DFT results

beta-Ca by r2SCAN meta-GGA => unit cell volume 86.73 Å³, number of atoms in the cell 2
SnRuS [P2₁/c, #14] by r2SCAN meta-GGA => unit cell volume (Z = 4) 226.7 Å³
LaCI [C2/m, #12] by vdW-DF-cx => unit cell volume (Z = 4) 333.2 Å³
Cd6Te3S2Se [Cm] by Stillinger-Weber (force field) => unit cell volume (24 atoms) 711.4 Å³
Ba₇TiW₈O₃₂ [P1, #1] by B3LYP => unit cell volume (Z = 1) 824.2 Å³
Ge₃Sn₂SiN₈ [C2, #5] by PET-MAD-S 1.6 (machine-learned potential) => unit cell volume 339.2 Å³, number of formula units Z 2
Zn4SSe3 [Amm2] by DFT (PBEsol) => unit cell volume (16 atoms) 345.8 Å³, volume per atom 21.61 Å³
AlB2-type ZrB₂ [P6/mmm, #191] by SevenNet-0 (machine-learned potential) => unit cell volume 31.07 Å³, number of atoms in the cell 3
Ag3AsSe3 [R3c] by DFT (PBEsol) => unit cell volume (hexagonal axes, 42 atoms) 932.4 Å³
HfNbF₆ [Fm3̄m, #225] by DFT (PBEsol) => unit cell volume 563.4 Å³, number of atoms in the cell 32
In₂AsPO₈ [C2, #5] by DFT (PBE) => unit cell volume (Z = 2) 354.0 Å³
SrPb₂SnO [P4/mmm, #123] by HSE06 hybrid DFT => unit cell volume 128.0 Å³, number of atoms in the cell 5
rocksalt SrO by r2SCAN+rVV10 => unit cell volume (Z = 4) 135.8 Å³
B2 MgAg by r2SCAN meta-GGA => unit cell volume 35.93 Å³, number of formula units Z 1
Cu₃Rh₄Ge₂ [P3̄m1, #164] by r2SCAN meta-GGA => unit cell volume (9 atoms) 117.2 Å³
TaSi₃CGe₃ [R3m, #160] by MACE-MPA-0 (machine-learned potential) => unit cell volume (hexagonal axes, 24 atoms) 455.5 Å³
MnCoSi₄ [I4/m, #87] by r2SCAN meta-GGA => unit cell volume 306.0 Å³, number of atoms in the cell 24
NbMoSe₃Te [P3m1, #156] by DFT-LDA => unit cell volume (6 atoms) 127.0 Å³, volume per atom 21.17 Å³
Ba2GdSbO6 [Fm-3m] by DFT (PBEsol) => unit cell volume 605.5 Å³, number of atoms in the cell 40, volume per atom 15.14 Å³
4H-SiC [P6₃mc, #186] by DFT (PBE) => unit cell volume (Z = 4) 84.50 Å³
rutile NbO₂ by DFT-LDA => unit cell volume 68.79 Å³, number of atoms in the cell 6, volume per atom 11.46 Å³
Pd5Te4 [I4/m] by r2SCAN+rVV10 => unit cell volume 375.5 Å³, number of atoms in the cell 18
RbAuGeS₃ [C2/m, #12] by r2SCAN+rVV10 => unit cell volume 657.8 Å³, number of atoms in the cell 24, volume per atom 27.41 Å³
Zr3TaN [Pm-3m] by HSE06 hybrid DFT => unit cell volume 90.20 Å³, number of formula units Z 1
SrAg5In [I-4m2] by r2SCAN meta-GGA => unit cell volume 293.8 Å³, number of atoms in the cell 14
RbLa₂CoO₅ [P4/mbm, #127] by r2SCAN+U => unit cell volume (18 atoms) 275.0 Å³
La₂CH₂ [Pnma, #62] by r2SCAN+rVV10 => unit cell volume 341.2 Å³, number of atoms in the cell 20
Ca₃Cr₂O₈ [R3̄c, #167] by r2SCAN meta-GGA => unit cell volume (hexagonal axes, 234 atoms) 3075 Å³
GaBN₂ [P4̄m2, #115] by r2SCAN meta-GGA => unit cell volume (Z = 1) 33.71 Å³, volume per atom 8.426 Å³
Ti₂Pd₉Sb [P4/mmm, #123] by r2SCAN meta-GGA => unit cell volume 183.1 Å³, number of formula units Z 1
CoFe₃O₆ [Cm, #8] by HSE06 hybrid DFT => unit cell volume (Z = 2) 210.0 Å³
Fe5TiS8 [R-3m] by r2SCAN meta-GGA => unit cell volume (hexagonal axes) 739.6 Å³, number of formula units Z 3, volume per atom 17.61 Å³